Formula	Symmetry	Theory	Remark	Electron effective mass m* [m0]
Cu₂HOCl	P4mm, tetragonal	optB88-vdW	doubtful: the gap is so narrow that the bands may be inverted	0.46
UO₂Cl₂	Pnma, orthorhombic	r2SCAN	-	23.00
Sr₄PbSe₅	I4/m, tetragonal	r2SCAN+rVV10	-	0.26
SnTa(PO₄)₃	R3c, rhombohedral	r2SCAN	-	2.60
FeGeOS	P2₁2₁2₁, orthorhombic	r2SCAN	-	9.70
Ag₂CuPS₄	I4̄, tetragonal	HSE06	-	0.24
AgZnPdF₆	C2/c, monoclinic	r2SCAN	-	5.10
GeBi2STe3	R3m	r2SCAN+rVV10	-	1.44